PbPd₆Sb in P4/mmm, #123
functional: N12
conventional cell volume (8 atoms): 130.8 Å³
volume per atom: 16.35 Å³

Ag₂Au in P3̄m1, #164
functional: EAM (force field)
conventional cell volume (3 atoms): 50.66 Å³

GeV5O12 in Cmmm
functional: r2SCAN meta-GGA
conventional cell volume: 348.5 Å³
number of formula units Z: 2
volume per atom: 9.680 Å³

CaNiC2O6 in R-3
functional: PBE+U
conventional cell volume (hexagonal axes): 325.8 Å³
number of formula units Z: 3
volume per atom: 10.86 Å³

AuIn₂Pd₆ in C2/m, #12
functional: r2SCAN meta-GGA
conventional cell volume: 293.7 Å³
number of atoms in the cell: 18

AsN₂PTi₄ in P6̄m2, #187
functional: r2SCAN meta-GGA
conventional cell volume: 99.83 Å³
number of atoms in the cell: 8

FeV₃ in Pm3̄n, #223
functional: PET-OMat-S (machine-learned potential)
conventional cell volume: 100.2 Å³
number of atoms in the cell: 8
volume per atom: 12.53 Å³

AgCu₃Pd₆Sr₂ in P6̄m2, #187
functional: BEEF-vdW
conventional cell volume (Z = 1): 230.1 Å³

Ruddlesden-Popper Ba2ZrO4 in I4/mmm
functional: DFT-LDA
conventional cell volume: 227.9 Å³
number of atoms in the cell: 14

AgTi in P4/nmm, #129
functional: DFT-LDA
conventional cell volume (Z = 2): 63.46 Å³

NiPdZn₁₀ in C2/m, #12
functional: r2SCAN meta-GGA
conventional cell volume: 323.1 Å³
number of formula units Z: 2

C₄NbTi₃ in Cmmm, #65
functional: HISS
conventional cell volume: 162.5 Å³
number of formula units Z: 2
volume per atom: 10.15 Å³